Simulation summary

We ran PBEsol+DMFT at 600 K with U = 5.5 eV on RbAgF3 (space group Pm-3m) (u: 5.5, double counting: following, kelvin: 600) and found that its relative DMFT spectral weight of the magnetic ions at the poorer gap edge (taken as 0 for no gap or a gap set by a wide band) is 78 %. When Rb2Ge2S5 (space group C2/c) is calculated with r²SCAN+rVV10, the average volume per atom is 28 Å3/atom.